formula & symmetry & system & functional & Sommerfeld parameter γ [mJ/(mol K²)] \\
\hline
FeCo3B2 & Fmm2, No. 42 & - & PBEsol+DMFT & 88.26 \\
NbSnPtSe6 & R3, No. 146 & - & PBEsol+DMFT & 9.234 \\
Zr3Ir2RhGa3 & P-62m, No. 189 & - & PBEsol+DMFT & 9.945 \\
(1 0 0) MoIr8 surface & I4/mmm, No. 139 & film thickness 4.1 Å & PBEsol+DMFT & 17.352 \\
Ti4Mo3 & Cm, No. 8 & - & PBEsol+DMFT & 23.513 \\
Ti6Ga2C & Fm-3m, No. 225 & - & PBEsol+DMFT & 69.696 \\
CrRh3 & Pm-3m, No. 221 & +2% equibiaxial strain in (001), other strain components zero & PBEsol+DMFT & 35.956 \\
(1 0 0) ScNiAlN surface & P4/nmm, No. 129 & film thickness 6.6 Å & PBEsol+DMFT & 6.736 \\
MnFe2Ni & P4/mmm & +0.8% biaxial strain in the (001) plane & PBEsol+DMFT & 42.80 \\
W3MoN4 & Pmm2, No. 25 & - & PBEsol+DMFT & 10.592 \\
TaNiP & Pnma, No. 62 & - & PBEsol+DMFT & 0.882 \\
Pb2VO4 & I4/mmm & - & PBEsol+DMFT & 35.819 \\
MoN & Pnma & -2.4% uniaxial strain along [001] & PBEsol+DMFT & 2.062 \\
HfTiVN3 & P3m1, No. 156 & - & PBEsol+DMFT & 24.708 \\
WRuCoAl9 & R3, No. 146 & - & PBEsol+DMFT & 47.12 \\
VIrRhZn & Imm2, No. 44 & - & PBEsol+DMFT & 5.504 \\